Calculated properties

Q: What does SG4 give for Ta₂NbW₁₃ (space group Amm2) (remark: doubtful: it includes the strain energy of another functional's geometry)?
A: The formation energy referenced to the Amm2 phases of Ta₃W₁₃ and Nb₃W₁₃ is -1.858 meV atom⁻¹.